Crystal  Space group  Method  Result
BaTh2Se6  Immm, orthorhombic  r2SCAN+rVV10  solar absorptance αs (flat surface) 62 %; localized surface plasmon resonance quality factor −ε1/ε2 at 633 nm 0.00; reflectance R at λ = 633 nm 37 %; polarization contrast in reflectance at 633 nm 39 points
CsNbPo3  P63/mmc, hexagonal  r2SCAN+rVV10  solar absorptance αs (flat surface) 62 %; localized surface plasmon resonance quality factor −ε1/ε2 at 555 nm 0.00; reflectance R at λ = 555 nm 27 %; luminous transmittance in daylight (10 nm film) 60 %; polarization contrast in reflectance at 555 nm 13 points
CaPt2Zn2  I4/mmm, tetragonal  r2SCAN  solar absorptance αs (flat surface) 40 %; localized surface plasmon resonance quality factor −ε1/ε2 at 633 nm 0.00; reflectance R at λ = 633 nm 51 %; luminous transmittance in daylight (10 nm film) 23 %
CaPt2B  P6222, hexagonal  r2SCAN  solar absorptance αs (flat surface) 44 %; localized surface plasmon resonance quality factor −ε1/ε2 at 633 nm 0.00; reflectance R at λ = 633 nm 54 %; luminous transmittance in daylight (10 nm film) 25 %; polarization contrast in reflectance at 633 nm 9 points; middle principal plasma frequency normalised by the highest 0.59
CaBe2Ge2  P4/nmm, tetragonal  r2SCAN  solar absorptance αs (flat surface) 48 %; localized surface plasmon resonance quality factor −ε1/ε2 at 633 nm 0.00; reflectance R at λ = 633 nm 39 %; luminous transmittance in daylight (10 nm film) 38 %; polarization contrast in reflectance at 633 nm 1 points
Ca2GaSiC6  P-6m2, hexagonal  r2SCAN  solar absorptance αs (flat surface) 47 %; localized surface plasmon resonance quality factor −ε1/ε2 at 800 nm 0.84; reflectance R at λ = 800 nm 60 %; luminous transmittance in daylight (10 nm film) 53 %; polarization contrast in reflectance at 800 nm 36 points
NiAl3Ge  R-3m, rhombohedral  r2SCAN  solar absorptance αs (flat surface) 23 %; localized surface plasmon resonance quality factor −ε1/ε2 at 250 nm 0.97; reflectance R at λ = 250 nm 62 %; luminous transmittance in daylight (10 nm film) 33 %
Ca3MgPd  Pm-3m  r2SCAN  solar absorptance αs (flat surface) 25 %; localized surface plasmon resonance quality factor −ε1/ε2 at 633 nm 2.29; reflectance R at λ = 633 nm 80 %; luminous transmittance in daylight (10 nm film) 57 %; polarization contrast in reflectance at 633 nm 0 points; imaginary part of the interband dielectric function averaged over 800–2500 nm 31.2
NaPt3AlGe  Imm2, orthorhombic  r2SCAN  solar absorptance αs (flat surface) 44 %; localized surface plasmon resonance quality factor −ε1/ε2 at 633 nm 0.08; reflectance R at λ = 633 nm 54 %; luminous transmittance in daylight (10 nm film) 26 %
ScIr7  Fm-3m, cubic  r2SCAN  solar absorptance αs (flat surface) 24 %; localized surface plasmon resonance quality factor −ε1/ε2 at 633 nm 0.53; reflectance R at λ = 633 nm 71 %; luminous transmittance in daylight (10 nm film) 13 %; polarization contrast in reflectance at 633 nm 0 points; imaginary part of the interband dielectric function averaged over 800–2500 nm 73.8
TiTeSe  P-3m1  r2SCAN  solar absorptance αs (flat surface) 60 %; luminous transmittance in daylight (200 nm film) 0.0 %
BaPtSn3  I4mm  r2SCAN  solar absorptance αs (flat surface) 42 %; localized surface plasmon resonance quality factor −ε1/ε2 at 532 nm 0.11; reflectance R at λ = 532 nm 56 %; luminous transmittance in daylight (10 nm film) 21 %; polarization contrast in reflectance at 532 nm 2 points
LiPtSb  F-43m  r2SCAN  solar absorptance αs (flat surface) 23 %; localized surface plasmon resonance quality factor −ε1/ε2 at 633 nm 3.37; reflectance R at λ = 633 nm 86 %; luminous transmittance in daylight (10 nm film) 62 %; polarization contrast in reflectance at 633 nm 0 points; middle principal plasma frequency normalised by the highest 1
Zr3Se4  Cmmm, orthorhombic  r2SCAN  solar absorptance αs (flat surface) 44 %; localized surface plasmon resonance quality factor −ε1/ε2 at 633 nm 0.92; reflectance R at λ = 633 nm 56 %; T_vis (10 nm film) 67 %
Th2O2Te  I4/mmm  r2SCAN+rVV10  solar absorptance αs (flat surface) 67 %; localized surface plasmon resonance quality factor −ε1/ε2 at 633 nm 0.00; reflectance R at λ = 633 nm 22 %; luminous transmittance in daylight (10 nm film) 77 %; polarization contrast in reflectance at 633 nm 6 points; middle principal plasma frequency normalised by the highest 1
Hg3I  P-62m  r2SCAN+rVV10  solar absorptance αs (flat surface) 44 %; localized surface plasmon resonance quality factor −ε1/ε2 at 633 nm 0.32; reflectance R at λ = 633 nm 58 %; luminous transmittance in daylight (10 nm film) 43 %; polarization contrast in reflectance at 633 nm 32 points; middle principal plasma frequency normalised by the highest 1
Pt3Sb  I4/mmm, tetragonal  r2SCAN  solar absorptance αs (flat surface) 40 %; localized surface plasmon resonance quality factor −ε1/ε2 at 633 nm 0.00; reflectance R at λ = 633 nm 62 %; luminous transmittance in daylight (10 nm film) 9 %
MgPdGa  P63/mmc, hexagonal  r2SCAN  solar absorptance αs (flat surface) 24 %; localized surface plasmon resonance quality factor −ε1/ε2 at 633 nm 1.70; reflectance R at λ = 633 nm 80 %; luminous transmittance in daylight (10 nm film) 46 %
Li2InSn  P4/mmm  r2SCAN+rVV10  solar absorptance αs (flat surface) 15 %; localized surface plasmon resonance quality factor −ε1/ε2 at 633 nm 2.04; reflectance R at λ = 633 nm 86 %; luminous transmittance in daylight (10 nm film) 26 %; polarization contrast in reflectance at 633 nm 9 points
YReC  P42/mmc, tetragonal  r2SCAN+rVV10  solar absorptance αs (flat surface) 38 %; localized surface plasmon resonance quality factor −ε1/ε2 at 633 nm 0.64; reflectance R at λ = 633 nm 66 %; luminous transmittance in daylight (10 nm film) 30 %; polarization contrast in reflectance at 633 nm 22 points; imaginary part of the interband dielectric function averaged over 800–2500 nm 39.5
ZnAl  R-3m, rhombohedral  r2SCAN  solar absorptance αs (flat surface) 13 %; localized surface plasmon resonance quality factor −ε1/ε2 at 633 nm 1.22; reflectance R at λ = 633 nm 84 %; luminous transmittance in daylight (10 nm film) 8 %; polarization contrast in reflectance at 633 nm 4 points; middle principal plasma frequency normalised by the highest 0.92
YPd2In  P63/mmc, hexagonal  r2SCAN  solar absorptance αs (flat surface) 37 %; localized surface plasmon resonance quality factor −ε1/ε2 at 633 nm 0.76; reflectance R at λ = 633 nm 58 %; luminous transmittance in daylight (10 nm film) 50 %; polarization contrast in reflectance at 633 nm 15 points; middle principal plasma frequency normalised by the highest 1
ZrSiTe  P4/nmm, tetragonal  r2SCAN+rVV10  solar absorptance αs (flat surface) 56 %; localized surface plasmon resonance quality factor −ε1/ε2 at 633 nm 0.00; reflectance R at λ = 633 nm 38 %
Mg2B3C  P-6m2  r2SCAN  solar absorptance αs (flat surface) 40 %; localized surface plasmon resonance quality factor −ε1/ε2 at 633 nm 1.00; reflectance R at λ = 633 nm 58 %; luminous transmittance in daylight (10 nm film) 64 %; polarization contrast in reflectance at 633 nm 13 points
LuNi4P2  P42/mnm, tetragonal  r2SCAN  solar absorptance αs (flat surface) 42 %; localized surface plasmon resonance quality factor −ε1/ε2 at 633 nm 0.27; reflectance R at λ = 633 nm 53 %; polarization contrast in reflectance at 633 nm 9 points; middle principal plasma frequency normalised by the highest 0.81; luminous transmittance in daylight (10 nm film) 36 %
Sr2MgGe2  P4/mbm  r2SCAN  solar absorptance αs (flat surface) 58 %; localized surface plasmon resonance quality factor −ε1/ε2 at 350 nm 0.16; reflectance R at λ = 350 nm 48 %; luminous transmittance in daylight (10 nm film) 39 %; polarization contrast in reflectance at 350 nm 23 points; middle principal plasma frequency normalised by the highest 1
Pd3GaAl5  P3m1, trigonal  r2SCAN  solar absorptance αs (flat surface) 18 %; localized surface plasmon resonance quality factor −ε1/ε2 at 633 nm 4.92; reflectance R at λ = 633 nm 91 %; luminous transmittance in daylight (10 nm film) 60 %; polarization contrast in reflectance at 633 nm 0 points; middle principal plasma frequency normalised by the highest 1
YPtAl  P-62m, hexagonal  r2SCAN  solar absorptance αs (flat surface) 43 %; localized surface plasmon resonance quality factor −ε1/ε2 at 450 nm 0.00; reflectance R at λ = 450 nm 44 %; polarization contrast in reflectance at 450 nm 5 points
YNiGa2  Cmcm  r2SCAN  solar absorptance αs (flat surface) 40 %; localized surface plasmon resonance quality factor −ε1/ε2 at 633 nm 0.29; reflectance R at λ = 633 nm 56 %; luminous transmittance in daylight (10 nm film) 34 %; polarization contrast in reflectance at 633 nm 2 points; imaginary part of the interband dielectric function averaged over 800–2500 nm 26.6
beta-Nb2C  -  r2SCAN  solar absorptance αs (flat surface) 45 %; localized surface plasmon resonance quality factor −ε1/ε2 at 633 nm 0.00; reflectance R at λ = 633 nm 54 %; polarization contrast in reflectance at 633 nm 3 points; middle principal plasma frequency normalised by the highest 0.84
Mg4Pt5ZnGe5  I-4  r2SCAN  solar absorptance αs (flat surface) 25 %; localized surface plasmon resonance quality factor −ε1/ε2 at 633 nm 2.54; reflectance R at λ = 633 nm 83 %; luminous transmittance in daylight (10 nm film) 57 %; polarization contrast in reflectance at 633 nm 1 points; middle principal plasma frequency normalised by the highest 0.98
CaMgPb2  P4/mmm, tetragonal  r2SCAN  solar absorptance αs (flat surface) 23 %; localized surface plasmon resonance quality factor −ε1/ε2 at 633 nm 1.46; reflectance R at λ = 633 nm 77 %; luminous transmittance in daylight (10 nm film) 38 %; polarization contrast in reflectance at 633 nm 19 points